crystal; method; remark; threshold shift [V]; added thickness [Å]; energy per cation from its crystalline oxide [eV]
amorphous SiO2/largely crystalline HfO2 with an oxide layer of 75% Gd and 25% Ra; r2SCAN meta-GGA; a learned potential made the glass; -0.665; 2.961; -0.449